Calculated properties

Compound & Symmetry & System & Theory & Remark & Result \\
\hline
MgTi2NiIr2Al2 & P-4m2 & - & r2SCAN & - & convex hull distance ΔE$_{hull}$ 24 meV atom⁻¹; cohesive energy (E$_{coh}$) 5.42 eV/atom; density ρ 8.96 g/cc; ΔE$_f$ with SOC -0.769 eV/atom \\
ordered Rb$_{0.5}$Li$_{0.5}$BH$_4$ & #36 & - & r2SCAN & - & powder d$_{eff}$ 0.16 pm/V; maximum SHG coefficient d for parallel pump and harmonic polarizations 0.22 pm/V; Miller coefficient 0.053 pm/V \\
W$_2$MoSe$_2$S$_4$ & #156 & - & r2SCAN+rVV10 & - & electron effective mass m* 0.46 m₀ \\
Ba$_2$FeV$_2$O$_9$ & #11 & - & r2SCAN+U & - & avg. Bader charge (Ba) 1.68 e; avg. Bader charge (Fe) 2.00 e; avg. Bader charge (V) 2.25 e; avg. Bader charge (O) -1.10 e \\
non-crystalline Al$_{0.4286}$N$_{0.1429}$O$_{0.4286}$ & - & O interstitial, mean over sites & HSE06 & this method missed its lab check in oxides; a learned potential made the glass; only 1 of 6 sites gave a value & vertical defect level above E$_v$, charge state -2 to -1 0.61 eV; E$_c$ − E$_{vert}$(-2→-1) 3.91 eV \\
ordered AgIn$_{0.5}$Ga$_{0.5}$S$_2$ & #82 & N on the S site, in the growth that favours it most & r2SCAN with HSE06 band edges & - & formation energy for E$_F$ in the middle of the band gap 3.15 eV \\
CeRuGe$_5$ & #12 & double counting: fixed, bands: r2scan, kelvin: 600 & r2SCAN+DMFT at 600 K with a fixed double counting and no 4f levels on trivalent Ce & - & spectral weight on magnetic ions normalised to the total at the poorer edge of the DMFT energy gap, assigned 0 if there is no gap or a broad band sets it 0.00 % \\
C$_{13}$H$_{15}$N$_3$O$_3$ & #9 & - & r2SCAN+rVV10 & - & electron effective mass m* 7.90 m₀ \\
BaLa2Ge2S8 & Cc & - & r2SCAN and r2SCAN+rVV10 & signs depend on the cell's orientation & purely electronic Pockels coefficient r11 1.16 pm/V; purely electronic Pockels coefficient r31 0.06 pm/V; purely electronic Pockels coefficient r13 -0.31 pm/V; purely electronic Pockels coefficient r33 -0.21 pm/V; purely electronic Pockels coefficient r21 0.35 pm/V; purely electronic Pockels coefficient r62 0.36 pm/V \\
ScPdSn & P-62m & - & r2SCAN & - & N(E$_F$) including spin-orbit coupling 0.59 per eV per atom \\
ordered Hf$_{0.5}$Zr$_{0.5}$CoSb & #6 & - & r2SCAN & - & effective electron mass in the b direction 1.4 m₀; effective mass of electrons at an angle of 2° to the crystallographic a axis 1.4 m₀; electron effective mass at 2° from the normal to the ab plane 1.5 m₀ \\
Ni$_4$Zn$_3$Ga$_2$ & #12 & - & r2SCAN & - & V/N 12 Å3/atom \\
CaAgScTe3 & C2/m & - & r2SCAN+rVV10 shifted to the HSE06 gap & - & calculated absorption onset energy minus bandgap 0.78 eV; E$_{onset}$ (direct absorption, α = 10/μm) 2.07 eV; α$_{dir}$(589 nm) 12 per μm; ideal PCE at 0.5 μm absorber thickness (direct transitions only) 13.3 % \\
YWN3 & R3c & - & r2SCAN & signs depend on the cell's orientation & EO coefficient r33 14.6 pm/V; EO coefficient r51 11.5 pm/V; EO coefficient r13 5.01 pm/V; EO coefficient r22 3.78 pm/V \\
a-Co$_{65}$B$_{22}$Zr$_{13}$ & - & - & r2SCAN & a learned potential made the glass & harmonic phonon specific heat at 500 K 0.447 J/(g K); harmonic phonon specific heat at 600 K 0.455 J/(g K) \\
C$_8$H$_{16}$Ag$_2$N$_8$Pt & #2 & - & r2SCAN+rVV10 & - & effective mass of electrons at an angle of 4° to the crystallographic a axis 0.32 m₀; conduction-band effective mass 4° off the ac-plane normal 2.0 m₀ \\
BNS2Y4 & P2/m, no. 10 & - & LDA & - & mean density of states in a window of roughly ±0.2 eV centred on E$_F$ 0.214 states/eV per atom \\
RbVN$_2$ & #227 & - & r2SCAN & - & calculated largest gap near E$_F$ 0.778 eV; calculated E$_{LUMO}$ − E$_{HOMO}$ 0.778 eV \\
Rb2Eu2SbAs & P4mm & - & r2SCAN+rVV10 & - & DOS effective mass m$_d$* of the conduction band 1.0 m₀; effective density of states in the conduction band at room temperature 2.6e+19 cm⁻³; energy distance to the next-lowest conduction band with the same spin orientation 0.07 eV; E$_{CBM}$(opposite spin) − E$_{CBM}$ 0.17 eV; m$_h$* (DOS) 36 m₀; VB effective density of states at room temperature 5.4e+21 cm⁻³ \\
L21 NbCo$_2$Al & - & - & rVV10 & doubtful & spin polarization near the Fermi level 25.61 % \\
USbO$_5$ & #15 & - & r2SCAN+U & - & V/N 14 Å3/atom \\
VIr3 & Pm-3m & - & AM05 & - & mean density of states in a window of roughly ±0.4 eV centred on E$_F$ 0.692 states/eV per atom \\
Sr2BiF & Cmce & - & r2SCAN+rVV10 shifted to the HSE06 gap & - & long-wavelength refractive index 2.88; electronic dielectric constant 8.29; real part of the complex refractive index at 589 nm 3.73; long-wavelength birefringence 0.327; birefringence (λ = 589 nm) 0.653; E$_{onset}$ (direct absorption, α = 1/μm) 1.32 eV \\
LaMnC2 & Amm2 & - & r2SCAN & - & 5d-projected local density of states at the Fermi level per eV per lanthanum atom 0.32; 4f-projected local density of states at the Fermi level per eV per lanthanum atom 0.040; 3d-projected local density of states at the Fermi level per eV per manganese atom 0.28; 2p-projected local density of states at the Fermi level per eV per carbon atom 0.088 \\